Compound  Symmetry  Case  Method  Remark  Result
Li5O9P2V  Ibam  -  r2SCAN+U shifted to the HSE06 gap  -  refractive index n along [100] at λ = 589 nm 1.65; RI at 589 nm (along b) 1.66; n (E ∥ c, λ = 589 nm) 2.04
CuNi2Ru3  P4mm  biaxially strained by -0.75% in the (001) plane  PET-OMAD-S (machine-learned potential)  -  strain energy per atom 1.261 meV per atom; mean biaxial stress (tension positive) -2.217 GPa
BaBiPSr2  P4/mmm  -  GGA-PBEsol  -  volume 39.2 Å^3/atom
Ir5Mo4Nb  P4/mmm  -  r2SCAN meta-GGA  -  average atomic basin volume of niobium from Bader analysis 12.7 Å^3; average atomic basin volume of molybdenum from Bader analysis 12.6 Å^3; average atomic basin volume of iridium from Bader analysis 17.3 Å^3
ScCo2Al  P4/mmm  -  r2SCAN meta-GGA  -  E_f -0.36 eV per atom
YTi4Ru5  P4/mmm  -  r2SCAN meta-GGA  -  C11 386 GPa; C12 101 GPa; C13 107 GPa; C33 363 GPa; C44 70.9 GPa; C66 74.3 GPa
Ga3InN4  P3m1  -  r2SCAN meta-GGA  -  In c-axis RMS displacement at 298 K 0.070 Å; 298 K rms displacement ⟨u_⊥c²⟩^(1/2) of indium atoms 0.069 Å; Ga c-axis RMS displacement at 298 K 0.061 Å; 298 K rms displacement ⟨u_⊥c²⟩^(1/2) of gallium atoms 0.063 Å; N c-axis RMS displacement at 298 K 0.066 Å; 298 K rms displacement ⟨u_⊥c²⟩^(1/2) of nitrogen atoms 0.069 Å
AlPdPr  P-62m  -  anisotropic Eliashberg theory in PBEsol  -  anisotropic Eliashberg T_c 1.0 K
Al2AsP  C222  -  r2SCAN meta-GGA  -  lowest zone-center optical phonon frequency (negative if imaginary) 107.5 cm^-1; isotropic average of the lattice thermal conductivity tensor at room temperature 43.70 W/(m·K); isotropic average of the lattice thermal conductivity tensor at room temperature in the absence of isotopic disorder 43.70 W/(m·K)
CoGe2  C2/m  -  r2SCAN meta-GGA  -  avg. Bader charge (Co) -0.26 e; avg. Bader charge (Ge) 0.13 e
C8H6N4  P-1  -  r2SCAN+rVV10  -  hole effective mass m_h* at 16° to the [1−1−1] axis 7.0 mₑ; hole effective mass m_h* at 21° to the [111] axis 8.5 mₑ; hole effective mass m_h* at 4° to the [01−1] axis 41 mₑ
Ir4Ni  R-3m  -  r2SCAN + SOC  -  μ_orb of Ni (spins ∥ c) 0.058 μB
AgAuF6  R-3  mobile electrons  HSE06 + SOC  -  Seebeck coefficient (1e+18 cm⁻³ doping, 900 K) -721 μV K⁻¹; Seebeck coefficient (1e+19 cm⁻³ doping, 900 K) -592 μV K⁻¹; Seebeck coefficient (1e+20 cm⁻³ doping, 900 K) -394 μV K⁻¹; Seebeck coefficient (1e+21 cm⁻³ doping, 900 K) -199 μV K⁻¹
InSe/HfSe3 vdW heterojunction  -  -  r2SCAN+rVV10 with HSE06 band edges  this method failed a lab check: barrier for holes  valence-band edge of HfSe3 above that of InSe 0.786 eV
Ca2O6SbSr  R-3  -  r2SCAN meta-GGA  -  magnetic moment per atom 0.10 μ_B/atom
CeH2HoI4  P-6m2  -  HSE06 hybrid DFT  4f levels left out  theoretical bandgap 3.33 eV
BiO6Ru2  P-31m  Bi_i⁰, supercell of 27 atoms  HSE06 hybrid DFT  -  density of electronic states g(E) within roughly 0.4 eV on either side of the Fermi level 0.286 states/eV per atom
AsCaMgSbSr  Cmc21  evaluated at temperature T = 600 K  r2SCAN+rVV10  -  frequency at 50% cumulative lattice thermal conductivity for 100 nm grains 50 cm^-1; frequency at 90% cumulative lattice thermal conductivity for 100 nm grains 129 cm^-1
Pt2Zn3Zr2  C2/m  -  r2SCAN meta-GGA  -  Fermi-level DOS projected onto Zr 4d orbitals (per eV per Zr atom) 0.89; Fermi-level DOS projected onto Pt 5d orbitals (per eV per Pt atom) 0.17; Fermi-level DOS projected onto Zn 3d orbitals (per eV per Zn atom) 0.011
Rh6Ga5Si  Immm  -  r2SCAN meta-GGA  -  EFG tensor eigenvalue V_zz for Si -0.87 ×10²¹ V/m²; (V_xx − V_yy)/V_zz at the Si site 0.15
TiTaW4  Cmmm  -  r2SCAN meta-GGA  -  density of states at the Fermi energy including spin-orbit interaction 0.63 per eV per atom; spin-orbit-corrected cohesive energy E_coh 7.17 eV per atom
Nb2CSeS  P3m1  -  r2SCAN+rVV10  -  monolayer strain on release from the crystal 0.0 %; basal spacing of the crystal 8.86 Å; min. interlayer contact length 3.64 Å
BaZnOS(010)/AgCuS(010)  -  -  r2SCAN+rVV10 with HSE06 band edges  -  valence-band edge of BaZnOS above that of AgCuS -1.21 eV; conduction-band edge of BaZnOS above that of AgCuS 1.04 eV
Bi2DyIO4  P4/mmm  V_Dy  DD-RSH-CAM  further charges may be stable; 4f levels left out  (+1/-3) transition level above the valence band 0.61 eV; (+1/-3) transition level below the conduction band 1.99 eV